Sc4YO(100) slab in Cmcm, no. 63, terminated by Sc4YO over Sc4YO by DFT-r2SCAN → work function 3.18 eV
palladium silicide (Pd2Si) in Pnma, no. 62, (001)-oriented surface, terminated by Pd over Si by DFT-r2SCAN → work function 4.54 eV; vs expt.: Pd2Si (P-62m): work function = 5.1 eV